When the (001) surface plane of La4Pd2Ag5 [P2/m] (8.9 Å slab) is calculated with MACE-MPA-0 (machine-learned potential), the specific surface energy is 0.84 J/m2.
When the (201) surface plane of YPaOs [Pnma] is calculated with r²SCAN, the specific surface energy is 1.45 J/m2.
When the (103) surface plane of MgAs4 [P41212] is calculated with r²SCAN, the specific surface energy is 0.66 J/m2.
When the (001) surface plane of HfPd4In3 [I4/mmm] is calculated with r²SCAN, the specific surface energy is 1.45 J/m2.
We ran r²SCAN on the (102) surface plane of Ga2SbP [I-42d] and found that its specific surface energy is 0.69 J/m2.
We ran r²SCAN on the (103) surface plane of ScMnCo4Al2 [I41/amd] and found that its specific surface energy is 2.23 J/m2.
We ran r²SCAN on the (11-20) surface plane of Co3Al4 [R-3m] and found that its specific surface energy is 1.98 J/m2.
When the (100) surface plane of Pr2SiO4(CN2) [P-1] (outermost layer N, subsurface Pr) is calculated with r²SCAN, the specific surface energy is 1.00 J/m2.